Calculated properties

Q: What does DFT (PBE) give for Li4SO in P4/mmm?
A: The cell volume is 70.32 Å³, the number of formula units Z is 1 and the volume per atom is 11.72 Å³.

Task: estimate the HSE03 result for NbMoGe4 in C2/m.
Answer: cell volume (12 atoms) 186.0 Å³ and volume per atom 15.50 Å³

Task: estimate the r2SCAN meta-GGA result for Rb2NaCdF6 in #225.
Answer: cell volume (Z = 4) 657.6 Å³

Q: What does r2SCAN meta-GGA give for ordered MgBe2Se1.5Te1.5 in #156?
A: The cell volume (12 atoms) is 276.4 Å³.